Simulation summary

At the r2SCAN+U level, MgVO3 (Cmcm) (at 600 K) shows a lattice thermal conductivity within one 100 nm grain (a) of 4.3 W/(m K), a lattice thermal conductivity within one 100 nm grain (b) of 3.3 W/(m K) and a lattice thermal conductivity within one 100 nm grain (c) of 5.0 W/(m K).

According to r2SCAN, Na3AuS2 (R-3c) (at 300 K) has a lattice thermal conductivity within one 100 nm grain (a) of 1.2 W/(m K), a lattice thermal conductivity within one 100 nm grain (b) of 1.2 W/(m K) and a lattice thermal conductivity within one 100 nm grain (c) of 2.1 W/(m K).

According to r2SCAN, Sc11Ge10 (#139) (at 600 K) (remark: metallic, and in good metals electrons carry most of the heat; the lattice part leaves out scattering by electrons, so may be too high) has a lattice thermal conductivity within one 100 nm grain (a) of 1.2 W/(m K), a lattice thermal conductivity within one 100 nm grain (b) of 1.2 W/(m K) and a lattice thermal conductivity within one 100 nm grain (c) of 0.85 W/(m K).

According to r2SCAN, MgCuP (#62) (at 300 K) has a lattice thermal conductivity within one 100 nm grain (a) of 1.9 W/(m K), a lattice thermal conductivity within one 100 nm grain (b) of 2.0 W/(m K) and a lattice thermal conductivity within one 100 nm grain (c) of 1.8 W/(m K).

According to r2SCAN, InAl2F9 (#150) (at 300 K) has a lattice thermal conductivity within one 100 nm grain (a) of 2.7 W/(m K), a lattice thermal conductivity within one 100 nm grain (b) of 2.7 W/(m K) and a lattice thermal conductivity within one 100 nm grain (c) of 3.6 W/(m K).

According to r2SCAN+U, Sr2AlVO5 (#46) (at 600 K) has a lattice thermal conductivity within one 100 nm grain (a) of 1.6 W/(m K), a lattice thermal conductivity within one 100 nm grain (b) of 2.2 W/(m K) and a lattice thermal conductivity within one 100 nm grain (c) of 2.7 W/(m K).

According to r2SCAN, Y3NiAlS7 (#173) (at 300 K) has a lattice thermal conductivity within one 100 nm grain (a) of 1.2 W/(m K), a lattice thermal conductivity within one 100 nm grain (b) of 1.2 W/(m K) and a lattice thermal conductivity within one 100 nm grain (c) of 2.0 W/(m K).

According to r2SCAN, CuGaSeS (#9) (at 600 K) has a lattice thermal conductivity within one 100 nm grain (a) of 1.8 W/(m K), a lattice thermal conductivity within one 100 nm grain (b) of 1.8 W/(m K) and a lattice thermal conductivity within one 100 nm grain (c) of 2.0 W/(m K).